Computed values

When Sr2Ga2Al in C2/m, monoclinic is calculated with DFT (r2SCAN), the energy above hull (E_hull) is 26 meV atom⁻¹, the cohesion energy is 3.03 eV atom⁻¹, the density of states at the Fermi energy is 0.47 per eV per atom, the bare Sommerfeld coefficient is 5.60 mJ/(mol K²) and the ρ is 4.23 g/cm³.

We ran DFT (r2SCAN) on GdThPd2 in Amm2, orthorhombic and found that its energy above hull (E_hull) is 0.0 meV atom⁻¹, its cohesion energy is 5.36 eV atom⁻¹, its density of states at the Fermi energy is 0.72 per eV per atom, its bare Sommerfeld coefficient is 6.84 mJ/(mol K²), its ρ is 10.55 g/cm³ and its formation enthalpy with spin-orbit coupling is -0.831 eV atom⁻¹.

We ran DFT (r2SCAN) on Ca3Rh2As3 in Cmcm, orthorhombic and found that its energy above hull (E_hull) is 75 meV atom⁻¹, its cohesion energy is 4.25 eV atom⁻¹, its density of states at the Fermi energy is 0.47 per eV per atom, its bare Sommerfeld coefficient is 8.96 mJ/(mol K²) and its ρ is 5.60 g/cm³.

We ran DFT (r2SCAN) on ZrTi2NiPd3As4 in Pm, monoclinic and found that its energy above hull (E_hull) is 13 meV atom⁻¹, its cohesion energy is 4.76 eV atom⁻¹, its density of states at the Fermi energy is 0.14 per eV per atom, its bare Sommerfeld coefficient is 3.5 mJ/(mol K²) and its ρ is 7.84 g/cm³.

We ran DFT (r2SCAN) on Sr3Ca in Pm-3m, cubic and found that its energy above hull (E_hull) is 21 meV atom⁻¹, its cohesion energy is 1.85 eV atom⁻¹, its density of states at the Fermi energy is 0.81 per eV per atom, its bare Sommerfeld coefficient is 7.60 mJ/(mol K²) and its ρ is 2.36 g/cm³.

We ran DFT (r2SCAN) on NbVW in Cmme and found that its energy above hull (E_hull) is 62 meV atom⁻¹, its cohesion energy is 6.38 eV atom⁻¹, its density of states at the Fermi energy is 0.93 per eV per atom, its bare Sommerfeld coefficient is 6.54 mJ/(mol K²), its ρ is 11.57 g/cm³ and its formation enthalpy with spin-orbit coupling is -0.012 eV atom⁻¹.

When PrB2C2 in P4/mbm, tetragonal is calculated with DFT (r2SCAN), the energy above hull (E_hull) is 0.0 meV atom⁻¹, the density of states at the Fermi energy is 0.19 per eV per atom, the bare Sommerfeld coefficient is 2.25 mJ/(mol K²) and the ρ is 5.47 g/cm³.

We ran DFT (r2SCAN) on PuCuAsO in P4/nmm, tetragonal and found that its energy above hull (E_hull) is 0.0 meV atom⁻¹, its cohesion energy is 5.01 eV atom⁻¹, its density of states at the Fermi energy is 0.72 per eV per atom, its bare Sommerfeld coefficient is 6.84 mJ/(mol K²), its ρ is 10.35 g/cm³ and its formation enthalpy with spin-orbit coupling is -1.804 eV atom⁻¹.